Task: estimate the DFT-PBEsol result for Y<sub>4</sub>N<sub>3</sub> (I4/mmm) (remark: doubtful: it relaxed to a cell whose proportions differ from the given one's by over 8%).
Answer: cell volume V (Z = 2) 230.9 Å³

Q: What does DFT (r2SCAN) give for Ga2GeTe (I-42d)?
A: The volume of the conventional unit cell (Z = 4) is 424.5 Å³.

Task: estimate the hybrid DFT (HSE06) result for HfAgAu<sub>3</sub> (Amm2).
Answer: cell volume V (20 atoms) 364.8 Å³

Q: What does r2SCAN+rVV10 give for BiS<sub>2</sub> (C2/m)?
A: The unit cell volume (Z = 4) is 319.3 Å³.

Q: What does DFT-PBEsol give for Y<sub>5</sub>Ge<sub>2</sub>O<sub>12</sub> (C2/m)?
A: The conventional cell volume (Z = 2) is 476.6 Å³.

Task: estimate the DFT (r2SCAN) result for triclinic WO<sub>3</sub> (P-1).
Answer: unit cell volume (Z = 8) 428.2 Å³

Task: estimate the r2SCAN+rVV10 result for Ti5Ni6Al (Immm).
Answer: unit cell volume 311.6 Å³ and number of formula units Z 2

Task: estimate the PET-OMat-S (machine-learned potential) result for RuRh<sub>3</sub> (I4/mmm).
Answer: cell volume (8 atoms) 111.6 Å³

Q: What does DFT-PBE give for SrGeTeS<sub>6</sub> (P312)?
A: The unit cell volume is 229.9 Å³ and the number of formula units Z is 1.

Q: What does MS0 give for AgHg<sub>2</sub>LuSe<sub>2</sub>S<sub>2</sub> (Cm)?
A: The cell volume V (Z = 2) is 436.3 Å³.

Task: estimate the DFT (r2SCAN) result for HgCrO<sub>4</sub> (Cmcm).
Answer: unit-cell volume (Z = 4) 360.2 Å³ and volume per atom 15.01 Å³

Task: estimate the r2SCAN+D3(BJ) result for BaRuAs (P4/nmm).
Answer: volume of the unit cell (Z = 2) 170.6 Å³